DFT results

r²SCAN+rVV10 gives C9H11NO5S [P21] a modulus of the sulfur nuclear quadrupole coupling e²Qq/h of 3.65 MHz and a highest nuclear quadrupole resonance frequency of sulfur of 1.94 MHz.
r²SCAN+rVV10 gives Y6SbAs2Se3 [C2/m] a modulus of the arsenic nuclear quadrupole coupling e²Qq/h of 10.3 MHz and a highest nuclear quadrupole resonance frequency of arsenic of 5.25 MHz.
r²SCAN+rVV10 predicts that Yb2SrSbBr3 [P4/mmm, No. 123] has a modulus of the antimony nuclear quadrupole coupling e²Qq/h of 51.1 MHz and a highest nuclear quadrupole resonance frequency of antimony of 15.3 MHz.
r²SCAN predicts that Ca2CuO3 [Immm] has a modulus of the copper nuclear quadrupole coupling e²Qq/h of 12.5 MHz and a highest nuclear quadrupole resonance frequency of copper of 6.28 MHz.
r²SCAN+U gives PuK2RbO5 [Immm, No. 71] a modulus of the potassium nuclear quadrupole coupling e²Qq/h of 3.83 MHz and a highest nuclear quadrupole resonance frequency of potassium of 1.94 MHz.
r²SCAN predicts that InAu6Sc2 [C2/m, No. 12] has a modulus of the indium nuclear quadrupole coupling e²Qq/h of 42.0 MHz and a highest nuclear quadrupole resonance frequency of indium of 6.98 MHz.
r²SCAN+rVV10 gives LiBiHg2S4 [I-42m] a modulus of the bismuth nuclear quadrupole coupling e²Qq/h of 19.4 MHz, a highest nuclear quadrupole resonance frequency of bismuth of 3.23 MHz, a principal EFG component V_zz at the S site of -6.68 ×10²¹ V/m², an EFG asymmetry (S) of 0.21, a modulus of the sulfur nuclear quadrupole coupling e²Qq/h of 11.2 MHz and a highest nuclear quadrupole resonance frequency of sulfur of 5.64 MHz.
r²SCAN+U+rVV10 gives VCrO2Cl2 [Pmm2, No. 25] a modulus of the vanadium nuclear quadrupole coupling e²Qq/h of 8.24 MHz and a highest nuclear quadrupole resonance frequency of vanadium of 1.75 MHz.